Simulation summary

r²SCAN+U+rVV10 gives MnCaBr₄ [C2/m] a max. atomic-sphere spin moment ms of 4.57 μB.
DFT (r2SCAN) gives Mn₁₂Sc [I-4m2] a max. atomic-sphere spin moment ms of 3.76 μB and a ΔE (lowest non-altermagnetic order minus lowest altermagnetic order) of -11 meV per magnetic atom.
r²SCAN+U predicts that Co₃MgO₆ [C2] has a max. atomic-sphere spin moment ms of 1.04 μB.
DFT (r2SCAN) gives Ir₂Rh₃Co₄ [C2/m] a max. atomic-sphere spin moment ms of 2.14 μB.
DFT (r2SCAN) gives V3Rh4Cu [Pmma] a max. atomic-sphere spin moment ms of 1.25 μB.
DFT (r2SCAN) predicts that Ni3TiS4 [P-43m] has a max. atomic-sphere spin moment ms of 0.89 μB.
r²SCAN+U predicts that FeSe₂O₅ [C2/c] has a max. atomic-sphere spin moment ms of 3.50 μB.
DFT (r2SCAN) gives Hf2CoSb [P21/m] a max. atomic-sphere spin moment ms of 0.89 μB.